Simulation summary

According to r2SCAN, NbTaP2 (space group Imm2, #44) has a magnitude of the Nb quadrupole coupling constant of 14.9 MHz and a highest-frequency Nb NQR line of 2.46 MHz.
According to PBE0, the Sn_In–V_In complex in ZnGaInO4 (space group P2/m, #10) (an ordered alloy) has a double acceptor level (-1/-2) above E_v of 1.61 eV.
According to r2SCAN+rVV10, TiO2(110) [P42/mnm] on In4Sn3O12(01-1) has a W_sep of 1.28 J/m2, a minimum interfacial distance of 1.88 Å and an interface dipole barrier of 0.07 eV.
According to r2SCAN+D3(BJ), SnS2 (space group R-3m, #166) (at 4 GPa) has a harmonic mean of the directional hole effective masses of 0.606 mₑ.
At the PBEsol+DMFT level, delafossite PdRhO2 shows a highest long-lived on-site d-electron moment in the paramagnetic (PM) phase of 0.085 Bohr magnetons, an instantaneous d-shell moment (maximum over sites) of 1.032 Bohr magnetons and a quasiparticle mass enhancement of 1.268.
At the r2SCAN level, the (010) surface of AgAuP3 (space group C2/m) (ending in half a plane of Ag over 2 P) shows an out-of-plane displacement of outer silver atoms (positive away from the slab centre) of -0.61 Å.
At the r2SCAN level, Ga8Cu3Pd2 (space group Cmmm, #65) shows a density of states at the Fermi level of 0.30 per eV per atom.
At the r2SCAN level, Rh5Hf2Ge (space group Pbam, #55) shows a density of states at the Fermi level of 0.43 per eV per atom.
According to r2SCAN, the (10-14) surface of YRbO2 (space group R-3m, #166) has a VBM depth below vacuum of 3.75 eV.
At the vdW-DF3-opt1 level, Al2IrRu3Ti2 (space group I-4m2, #119) shows a V/N of 13.8 Å3/atom.
At the r2SCAN with spin–orbit coupling level, free holes in PdTiGe (space group Pnma, #62) (remark: The undoped crystal's own electrons and holes change the coefficient by 10 μV/K or more up to 10²⁰ per cm³ at 300 K, up to 10²¹ at 600 K and up to 10²¹ at 900 K, and the second set's often at heavier doping and lower temperature too. Those values hang on the overlap, and on giving electrons and holes the same relaxation time. HSE06 gives these bands no gap) shows a thermoelectric power (TEP) at 600 K with doping of 1e+18 per cubic centimetre of 18 uV/K, a thermoelectric power (TEP) at 600 K with doping of 1e+19 per cubic centimetre of 19 uV/K, a thermoelectric power (TEP) at 600 K with doping of 1e+20 per cubic centimetre of 32 uV/K and a thermoelectric power (TEP) at 600 K with doping of 1e+21 per cubic centimetre of 85 uV/K.
At the r2SCAN level, Ga3InRh4Sr2 (space group P-4m2, #115) shows a plasma energy of 3.39 eV, an RMS Fermi velocity of 4.64 ×10⁵ m/s, a ρλ of 21.1 ×10⁻¹⁶ Ω m², a lowest plasma frequency ω_p of 2.38 eV, a maximum plasma frequency of 3.79 eV and a resistivity × MFP along the best axis of 17.0 ×10⁻¹⁶ Ω m².
According to PBE, PrB6 (space group Pm-3m, #221) has a heat of formation of -0.48 eV/atom.
According to r2SCAN, GaInMg3O6 (space group R3m, #160) has a lowest zone-center optical phonon frequency (negative if imaginary) of 64.14 cm-1, a one-third of the trace of the high-frequency dielectric tensor of 3.327, a polarization-averaged long-wavelength refractive index of 1.824 and a linear birefringence (e-ray index minus o-ray index) of -0.053.
At the r2SCAN with spin–orbit coupling level, Cd2TeS (space group I-42d, #122) shows a valence-band spin-orbit splitting Δ_SO of 0.48 eV, a VB spin splitting of 0.00 meV, a linear-in-k valence-band spin-splitting parameter of 0.05 eV Å and a spin-orbit-induced spin splitting in the conduction band of 0.00 meV.
According to HSE06, interstitial O in LiCl·H2O (space group Cmcm) has a double donor level (+2/+1) above E_v of 0.46 eV, a double donor level (+2/+1) below E_c of 6.48 eV, a donor level (+1/0) above E_v of 0.87 eV, a donor level (+1/0) below E_c of 6.07 eV, a transition level (0/-2) above E_v of 3.19 eV and a transition level (0/-2) below E_c of 3.75 eV.
According to HISS, RhY2Mg (space group P4/mmm, #123) has a lowest zone-center optical phonon frequency (negative if imaginary) of 87.56 cm-1.
At the HSE06 level, Ba2Te7O16 (space group P2, #3) shows a magnetic moment per atom of 0.00 μ_B/atom.
At the r2SCAN+U+rVV10, by a search for non-collinear orders level, Fe3(HPO4)(H2PO4)(OH)6·6H2O (space group P1, #1) shows a total magnetization from a noncollinear calculation of 0.00 μB per formula unit.
According to r2SCAN, BiBa3O6 (space group R-3, #148) has a Curie transition temperature of 85 K, a mean-field ordering temperature of 113 K, an asymptotic Curie temperature of 113 K and an energy span of the magnon dispersion of 518 meV.
According to r2SCAN, HfTlCsF6 (space group P312, #149) has an E_hull of 47 meV atom⁻¹, a cohesive energy (E_coh) of 5.00 eV/atom, a crystal density of 4.91 g/cm3 and a formation energy with SOC of -3.376 eV/atom.
According to r2SCAN, ScY3O6 (space group Ia-3, #206) has a magnetic moment per atom of 0.00 μ_B/atom.
According to r2SCAN with HSE06 band edges, a film of Al3Ni on a-ZrO2 (remark: a learned potential made the glass; doubtful) has a Schottky barrier Φ_p of 4.254 eV.
At the r2SCAN+rVV10 level, Cu2KCsI4 (space group I222, #23) shows a mean Bader basin volume V_Bader of Cs of 37.8 Å3, a mean Bader basin volume V_Bader of K of 23.9 Å3, a mean Bader basin volume V_Bader of Cu of 20.1 Å3 and a mean Bader basin volume V_Bader of I of 51.4 Å3.
According to optB86b-vdW, Pb5As4 (space group P-3m1) has a crystal density of 8.93 g/cm3, a formation energy ΔE_cp relative to the most competing phases of 57 meV atom⁻¹ and a DOS(E_F) of 0.41 per eV per atom.
At the r2SCAN+U level, MoMnF6 (space group P-1, #2) shows an E_hull of 0.0 meV atom⁻¹ and a crystal density of 3.87 g/cm3.
According to r2SCAN+rVV10 and r2SCAN, Ge4SiS6 (space group Cc) has a single-crystal elastic constant C46 of -3.3 GPa.
According to r2SCAN, VPaRbO5 (space group C2/c, #15) has an effective mass of electrons along the crystallographic b axis of 2.5 mₑ, a m_e* at 13° from the (100) plane normal of 2.9 mₑ and a conduction-band effective mass at 13° from the c axis of 7.3 mₑ.
At the r2SCAN level, Au5Ca6P (space group Immm, #71) shows a calculated E_g^SOC of 0.00 eV.
At the r2SCAN level, Y2O2Se (space group P63/mmc) shows a 4d orbital population per Y atom (occupied states) of 1.4, a mean energy of the filled yttrium 4d states measured from the valence band edge of -3.49 eV, a 2p orbital population per O atom (occupied states) of 4.9, a mean energy of the filled oxygen 2p states measured from the valence band edge of -3.47 eV, a 4p orbital population per Se atom (occupied states) of 4.8 and a mean energy of the filled selenium 4p states measured from the valence band edge of -1.86 eV.
At the r2SCAN+rVV10 level, AlPS4 (space group I222, #23) (at 600 K) shows a median mean free path of heat-carrying phonons of 8.9 nm, a median v_g of heat-carrying phonons of 5.0 km/s and a median lifetime of heat-carrying phonons of 1.6 ps.
According to phonons at Γ and the response to a field (r2SCAN), ZnCs2O2 (space group Ibam, #72) (temperature: 900, bands: hse06, carriers: electrons, doping: 19) has a relative permittivity ε_r (static, AMSET input) of 13.7 and an effective polar optical phonon energy ħω_po of 29 meV.